Computed values

When BiAgOF2 (space group Cmcm, no. 63) is calculated with r2SCAN, the energy above hull is 28 meV/atom, the cohesive energy is 3.61 eV/atom, the density is 7.98 g/cm³ and the formation energy with spin-orbit coupling is -1.552 eV/atom.
When Ba8As5I (space group I-4, no. 82) is calculated with r2SCAN+rVV10, the energy above hull is 0.0 meV/atom, the cohesive energy is 3.97 eV/atom, the density is 5.28 g/cm³ and the formation energy with spin-orbit coupling is -1.496 eV/atom.
When VCrGaO6 (space group P42nm, no. 102) is calculated with r2SCAN+U, the energy above hull is 89 meV/atom and the density is 5.13 g/cm³.
When SnBa6N2 (space group C2/c, no. 15) is calculated with r2SCAN+rVV10, the energy above hull is 72 meV/atom, the cohesive energy is 3.57 eV/atom, the density is 4.86 g/cm³ and the formation energy with spin-orbit coupling is -0.633 eV/atom.
We ran r2SCAN on K2CdN12 (space group C2/m, no. 12) and found that its energy above hull is 208 meV/atom, its cohesive energy is 3.92 eV/atom and its density is 2.49 g/cm³.
When Fe2OF3 (space group C2, no. 5) is calculated with r2SCAN+U, the energy above hull is 38 meV/atom and the density is 4.42 g/cm³.
We ran r2SCAN+rVV10 on ReAg3Cl7 (space group Cm, no. 8) and found that its energy above hull is 55 meV/atom, its cohesive energy is 3.17 eV/atom, its density is 4.78 g/cm³ and its formation energy with spin-orbit coupling is -0.735 eV/atom.
We ran r2SCAN+rVV10 on SrLiK2Cl5 (space group Cmc21, no. 36) and found that its energy above hull is 24 meV/atom, its cohesive energy is 3.78 eV/atom and its density is 2.42 g/cm³.